Computed values

With PBEsol, we obtain for BaLuAgS$_{3}$ (barium lutetium silver sulfide) (space group Cmcm, #63) a unit cell volume (24 atoms) of 548.6 Å³ and a volume per atom of 22.86 Å³.
Calculations on NiNb$_{2}$O$_{6}$ (nickel niobium oxide) (space group P4$_{2}$/mnm, #136) with PBEsol yield a unit cell volume (18 atoms) of 199.8 Å³.